Sr2CaGeO (P4/mmm) by DFT (r2SCAN) -> average Bader charge of Sr 1.34 e, average Bader charge of Ca 1.37 e, average Bader charge of Ge -2.49 e, average Bader charge of O -1.56 e
Sc2Ni2Rh4C (I4/mmm) by DFT (r2SCAN) -> average Bader charge of Sc 1.61 e, average Bader charge of Ni -0.08 e, average Bader charge of Rh -0.57 e, average Bader charge of C -0.77 e
Sr2CaPd6Pt3 (R-3m) by DFT (r2SCAN) -> average Bader charge of Sr 1.35 e, average Bader charge of Ca 1.48 e, average Bader charge of Pd -0.37 e, average Bader charge of Pt -0.65 e
Cs2Pu2HfSe6 (C2/m) by r2SCAN+rVV10 -> average Bader charge of Cs 0.80 e, average Bader charge of Pu 1.73 e, average Bader charge of Hf 2.13 e, average Bader charge of Se -1.20 e